{"compound": "inverse spinel magnesium indate", "space_group": "Imma, orthorhombic", "method": "r2SCAN", "frequency of the lowest Γ-point optical mode (negative values denote imaginary frequencies) [1/cm]": 111.1, "direction-averaged lattice contribution to the thermal conductivity at room temperature [W m⁻¹ K⁻¹]": 18.95, "orientation-averaged phonon thermal conductivity at room temperature for isotopically pure material [W m⁻¹ K⁻¹]": 19.02}
{"compound": "Pt₉AuAl₂", "space_group": "P4/mmm, tetragonal", "method": "r2SCAN", "shear elastic modulus [GPa]": 69.0, "Young's modulus of elasticity [GPa]": 189, "ν": 0.37, "D_calc [g/cc]": 18.4, "inverse volume compressibility [GPa]": 241, "A_U": 0.44}
{"compound": "N", "space_group": "C2221", "system": "at 3 GPa", "method": "MACE-MPA-0+D3(BJ) (machine-learned potential)", "volume per atom [A^3/atom]": 17.6}
{"compound": "HfTi₃N₄ (100) surface", "space_group": "Pm-3m, cubic", "system": "top layer Ti₂N₂, then HfTiN₂", "method": "r2SCAN", "electron work function [eV]": 2.80}
{"compound": "Ba6PdSe5", "space_group": "C2/m", "system": "at 300 K", "method": "r2SCAN+rVV10", "frequency below which phonons contribute 50% of κ_L [1/cm]": 44, "frequency below which phonons contribute 90% of κ_L [1/cm]": 90}
{"compound": "TiBe", "space_group": "Pm-3m", "system": "(210) surface", "method": "r2SCAN", "electron work function [eV]": 3.92}
{"compound": "Sr₂Mg₅Ag₄", "space_group": "Immm, orthorhombic", "method": "r2SCAN", "ε_2 at 0.5 eV excluding the intraband (Drude) term": 114, "ε_2 at 0.75 eV excluding the intraband (Drude) term": 61, "ε_2 at 1 eV excluding the intraband (Drude) term": 34, "ε_2 at 1.25 eV excluding the intraband (Drude) term": 22, "ε_2 at 1.5 eV excluding the intraband (Drude) term": 15, "ε_2 at 2 eV excluding the intraband (Drude) term": 8.2}
{"compound": "Sc₆IrZn₅", "space_group": "Cmmm, orthorhombic", "method": "r2SCAN", "ε_2 at 0.5 eV excluding the intraband (Drude) term": 49, "ε_2 at 0.75 eV excluding the intraband (Drude) term": 19, "ε_2 at 1 eV excluding the intraband (Drude) term": 13, "ε_2 at 1.25 eV excluding the intraband (Drude) term": 18, "ε_2 at 1.5 eV excluding the intraband (Drude) term": 20, "ε_2 at 2 eV excluding the intraband (Drude) term": 17}
{"compound": "β-gallium sesquioxide", "space_group": "C2/m, monoclinic", "system": "defect pair of sulfur at the oxygen position and tin at the gallium position", "method": "PBE0", "binding energy E_b ((S_{O}–Sn_{Ga})³⁺ formed from S_{O}²⁺ + Sn_{Ga}¹⁺, isolated defects minus complex) [eV]": -0.99, "binding energy E_b ((S_{O}–Sn_{Ga})¹⁺ formed from S_{O}⁰ + Sn_{Ga}¹⁺, isolated defects minus complex) [eV]": -0.18}
{"compound": "C4H9NO4Se", "space_group": "Pc", "system": "at 2 GPa", "method": "HSE06+D3", "largest O–ligand distance in the first coordination shell [Å]": 1.270, "relative volume change [%]": -9.126}
{"compound": "K₃Sc₃US₈", "space_group": "R-3m, rhombohedral", "method": "r2SCAN+rVV10", "size of the Sc NMR quadrupolar coupling C_Q [MHz]": 3.29, "frequency of the uppermost Sc NQR line [MHz]": 0.685}
{"compound": "CeIr2Si2", "space_group": "I4/mmm", "method": "r2SCAN", "magnetic moment per atom [Bohr magnetons per atom]": 0.00}
{"compound": "BaTi₂Se₅", "space_group": "Cm, monoclinic", "method": "r2SCAN", "volume per atom [A^3/atom]": 25.2}
{"compound": "Y₂AgO₂", "space_group": "I4/mmm, tetragonal", "method": "r2SCAN", "free-carrier plasma energy without interband screening [eV]": 3.96, "minimum unscreened plasma energy over polarizations [eV]": 0.66, "energy of the lowest-lying plasmon [eV]": 13.06, "solar absorptance α_s (opaque) [%]": 54, "daylight transmission at 10 nm thickness [%]": 74, "hyperbolic bandwidth [eV]": 1.59}
{"compound": "SnPb₃C₂Ge₂", "space_group": "Pmm2, orthorhombic", "system": "-0.8% biaxial strain in the (001) plane", "method": "r2SCAN", "frequency of the lowest Γ-point optical mode (negative values denote imaginary frequencies) [1/cm]": 30.12}
{"compound": "NbCr₂B₄", "space_group": "Immm, orthorhombic", "method": "r2SCAN", "size of the Cr NMR quadrupolar coupling C_Q [MHz]": 7.86, "frequency of the uppermost Cr NQR line [MHz]": 4.04}
{"compound": "Sr₂RhAu₃Ge₄", "space_group": "P-4m2, tetragonal", "method": "r2SCAN", "V_zz at the Sr nucleus [×10²¹ V/m²]": 1.12, "strontium electric field gradient (EFG) asymmetry parameter": 0.57, "size of the Sr NMR quadrupolar coupling C_Q [MHz]": 8.29, "frequency of the uppermost Sr NQR line [MHz]": 1.35, "V_zz at the Rh nucleus [×10²¹ V/m²]": 1.56, "rhodium electric field gradient (EFG) asymmetry parameter": 0.00}
{"compound": "CdHgZn₂Te₄", "space_group": "Cm, monoclinic", "system": "gallium at the mercury position, 1 in 4", "method": "r2SCAN", "substitution energy [eV]": 0.38}
{"compound": "C₆H₄S₄", "space_group": "P2₁/c, monoclinic", "method": "HSE06+D3(BJ)", "remark": "doubtful", "CBM effective mass [m_0]": 1.31}
{"compound": "nickel monophosphide", "space_group": "Cmcm, orthorhombic", "system": "on the lattice of MoP", "method": "PET-MAD-S 1.6 (machine-learned potential)", "frequency of the lowest Γ-point optical mode (negative values denote imaginary frequencies) [1/cm]": -183.0}
{"compound": "ZnBeTe₂", "space_group": "I-42d, tetragonal", "system": "at 300 K", "method": "r2SCAN+rVV10", "phononic part of the thermal conductivity [W m⁻¹ K⁻¹]": 17, "isotope-pure lattice thermal conductivity (LTC) [W m⁻¹ K⁻¹]": 18, "lattice thermal conductivity including grain-boundary scattering (100 nm grains) [W m⁻¹ K⁻¹]": 6.3, "lattice thermal diffusivity (D_lat) [mm²/s]": 11, "isochoric heat capacity Cv [MJ/(m³ K)]": 1.49, "anharmonic phonon linewidth as a percentage of phonon frequency (weighted by heat capacity)": 0.51}
{"compound": "ScVTe2O8", "space_group": "P21/c", "system": "Zr on Sc's site, in the growth that favours it most", "method": "r2SCAN+rVV10 with HSE06 band edges", "remark": "further charges may be stable", "defect formation enthalpy with the Fermi energy at midgap [eV]": -0.18}
{"compound": "Ba₃CePu₂O₉", "space_group": "P-3m1, trigonal", "method": "r2SCAN", "magnetic moment per atom [Bohr magnetons per atom]": 0.00}
{"compound": "V₁₆Mo₁₆O₈₇Se", "space_group": "Cm, monoclinic", "method": "HSE06", "theoretical energy gap including spin-orbit interaction [eV]": 1.23}
{"compound": "CoCr₂SeS₃", "space_group": "Imm2, orthorhombic", "method": "r2SCAN", "rms vibrational amplitude of cobalt along a single axis at T = 0 K [Å]": 0.043, "rms vibrational amplitude of chromium along a single axis at T = 0 K [Å]": 0.041, "rms vibrational amplitude of selenium along a single axis at T = 0 K [Å]": 0.039, "rms vibrational amplitude of sulfur along a single axis at T = 0 K [Å]": 0.048}
{"compound": "CsAgCuCl₄", "space_group": "P2₁/m, monoclinic", "method": "r2SCAN+rVV10", "enthalpy of formation [eV per atom]": -1.18}
{"compound": "Fe₅Ir₃", "space_group": "Cmmm, orthorhombic", "method": "r2SCAN", "bare plasma frequency ω_pl [eV]": 4.65, "rms electron group velocity at E_F [×10⁵ m/s]": 6.16, "electrical resistivity times electron MFP [×10⁻¹⁶ Ω m²]": 17.6, "lowest plasma frequency ω_p [eV]": 4.46, "Drude plasma energy (maximum over directions) [eV]": 4.84, "ρλ product along the best axis [×10⁻¹⁶ Ω m²]": 17.1}
{"compound": "ZrSi–Si(111) interface, with segregated Zn", "method": "r2SCAN with HSE06 band edges", "remark": "this method failed its lab check", "n-SBH [eV]": 0.48, "p-SBH [eV]": 0.64}
{"compound": "ZnBeO₂", "space_group": "I-42d, tetragonal", "method": "r2SCAN", "ω_LO,max [1/cm]": 903}
{"compound": "Sr₂CaF₆", "space_group": "Immm, orthorhombic", "method": "r2SCAN", "frequency ω of the strongest infrared-active mode [1/cm]": 217, "highest infrared intensity among the vibrational modes [km/mol]": 624, "sum of IR intensities [km/mol]": 2093, "ω_LO,max [1/cm]": 421}
{"compound": "Ag₂BeSiTe₄ (110) surface", "space_group": "I-4, tetragonal", "method": "r2SCAN+rVV10", "surface energy [J/m^2]": 0.55}
{"compound": "Na₄CrO₅", "space_group": "I4, tetragonal", "method": "r2SCAN", "shear elastic modulus [GPa]": 33, "Young's modulus of elasticity [GPa]": 82}